With r2SCAN meta-GGA, we obtain for Np2Pt2In [P4/mbm] (remark: not the ground state) a D(E) averaged from about 0.2 eV below to about 0.2 eV above E_F of 0.899 states/eV per atom, a degree of spin polarisation around E_F of 45.61 % and a maximum local spin moment of 3.652 μB.

With HSE06 hybrid DFT, we obtain for W2MoSi [Ama2] (remark: doubtful) a D(E) averaged from about 0.2 eV below to about 0.2 eV above E_F of 0.322 states/eV per atom.

With TASK, we obtain for orthorhombic Ca₂In [#63] (at 1.5 GPa) (remark: doubtful) a D(E) averaged from about 0.2 eV below to about 0.2 eV above E_F of 0.540 states/eV per atom.

With r2SCAN+SOC, we obtain for the (1 0 0) facet of tetragonal Hf₃Al₂ [#136] (11.2 Å thick film) a D(E) averaged from about 0.2 eV below to about 0.2 eV above E_F of 0.998 states/eV per atom.

Calculations on monoclinic Co₂Ag₂Ir₃ [#8] (biaxial ε_∥ = -1.6%, (001) plane) with r2SCAN meta-GGA yield a D(E) averaged from about 0.2 eV below to about 0.2 eV above E_F of 0.719 states/eV per atom, a degree of spin polarisation around E_F of -35.80 % and a maximum local spin moment of 2.098 μB.

Calculations on tetragonal CrCoPt₂ [#123] (biaxial ε_∥ = +1.5%, (001) plane) with r2SCAN+SOC yield a D(E) averaged from about 0.2 eV below to about 0.2 eV above E_F of 1.090 states/eV per atom, a maximum local spin moment of 2.962 μB and a maximum absolute site-resolved orbital moment m_orb of 0.067 μB.

With vdW-DF-cx, we obtain for Nb3WAl2C2 [P3m1] a D(E) averaged from about 0.2 eV below to about 0.2 eV above E_F of 0.375 states/eV per atom.

Calculations on the (0 0 1) facet of cubic V₂Al₃ [#213] (10.0 Å thick film) with r2SCAN meta-GGA yield a D(E) averaged from about 0.2 eV below to about 0.2 eV above E_F of 0.680 states/eV per atom.

Calculations on rhombohedral TaO [#166] with r2SCAN meta-GGA yield a D(E) averaged from about 0.2 eV below to about 0.2 eV above E_F of 0.403 states/eV per atom and an average Fermi velocity of 8.196 10⁵ m/s.

With DFT (PBEsol), we obtain for tetragonal DyCuNiGe₂ [#119] (-3% uniaxial strain parallel to [100]) a D(E) averaged from about 0.2 eV below to about 0.2 eV above E_F of 1.824 states/eV per atom, a degree of spin polarisation around E_F of -74.11 %, a maximum local spin moment of 4.653 μB, an elastic strain energy of 3.408 meV/atom and a uniaxial stress (+ tensile, − compressive) of -3.409 GPa.

Calculations on antiperovskite Ni₃InN with LDA (VWN) yield a D(E) averaged from about 0.2 eV below to about 0.2 eV above E_F of 0.399 states/eV per atom.

With HSE03, we obtain for monoclinic Sr₂Mg₂Pt₂Si₃Ge [#5] (remark: doubtful) a D(E) averaged from about 0.2 eV below to about 0.2 eV above E_F of 0.326 states/eV per atom.

Calculations on tetragonal Ca₂SnPbAsP [#99] (biaxial ε_∥ = +3%, (001) plane) with HSE06 hybrid DFT yield a D(E) averaged from about 0.2 eV below to about 0.2 eV above E_F of 0.224 states/eV per atom, an elastic strain energy of 17.07 meV/atom and an average in-plane stress (σ_xx + σ_yy)/2 (tensile > 0) of 3.037 GPa.

Calculations on hexagonal Co₂Si [#194] with revTPSS yield a D(E) averaged from about 0.2 eV below to about 0.2 eV above E_F of 0.798 states/eV per atom.

Calculations on W5Mo3 [P-4m2] with r2SCAN meta-GGA (remark: doubtful) yield a D(E) averaged from about 0.2 eV below to about 0.2 eV above E_F of 0.404 states/eV per atom.

With LAK, we obtain for tetragonal InAuSn [#139] a D(E) averaged from about 0.2 eV below to about 0.2 eV above E_F of 0.412 states/eV per atom.

With DFT-LDA, we obtain for tetragonal CoPd₃ [#139] a D(E) averaged from about 0.2 eV below to about 0.2 eV above E_F of 1.121 states/eV per atom, an average Fermi velocity of 2.998 10⁵ m/s, a degree of spin polarisation around E_F of -55.99 %, a maximum local spin moment of 2.019 μB, a MAE per atom (> 0 for easy axis) of 0.057 meV/atom and a uniaxial magnetocrystalline anisotropy constant K_u (positive for easy axis) of 0.680 MJ/m³. In the lab, Co0.25Pd0.75 (alloy, Fm-3m) shows a magnetic anisotropy constant of 0.07 MJ/m³ (perpendicular film anisotropy Ku = MsHk/2, 50 nm sputtered film on MgO seed, nominal composition, approximate). In the lab, CoPd3 (phase not stated) shows an ordered moment of 2 μB (for Co, neutron diffraction).

With r2SCAN meta-GGA, we obtain for In3GaN2As2 [Pmm2] a D(E) averaged from about 0.2 eV below to about 0.2 eV above E_F of 0.126 states/eV per atom.

With revTPSS, we obtain for tetragonal YRuSi [#129] a D(E) averaged from about 0.2 eV below to about 0.2 eV above E_F of 0.630 states/eV per atom.

Calculations on orthorhombic Ir₃Au [#65] with optB88-vdW yield a D(E) averaged from about 0.2 eV below to about 0.2 eV above E_F of 1.552 states/eV per atom and an average Fermi velocity of 3.284 10⁵ m/s.

With r2SCAN meta-GGA, we obtain for orthorhombic TaV₂P₃ [#71] (at 3 GPa) a D(E) averaged from about 0.2 eV below to about 0.2 eV above E_F of 0.785 states/eV per atom.

Calculations on CrB-type YGe (biaxial ε_∥ = +1.6%, (001) plane) with WC yield a D(E) averaged from about 0.2 eV below to about 0.2 eV above E_F of 0.503 states/eV per atom and an average Fermi velocity of 4.546 10⁵ m/s.

Calculations on rhombohedral Ni₂S₃ [#148] with vdW-DF3-opt1 yield a D(E) averaged from about 0.2 eV below to about 0.2 eV above E_F of 0.636 states/eV per atom.

Calculations on hexagonal Ti₃Si₅ [#189] (at the lattice parameters of Sc₃Si₅) with DFT (PBEsol) yield a D(E) averaged from about 0.2 eV below to about 0.2 eV above E_F of 0.762 states/eV per atom.